Calculated properties

HSE06+D3(BJ) predicts that alpha-O (C2/m, monoclinic) has a lowest optical phonon frequency at Γ (imaginary shown as negative) of 77.31 cm-1.
PBEsol predicts that rhombohedral silver tantalum chloride AgTaCl6 (R-3, rhombohedral) has a lowest optical phonon frequency at Γ (imaginary shown as negative) of 46.92 cm-1.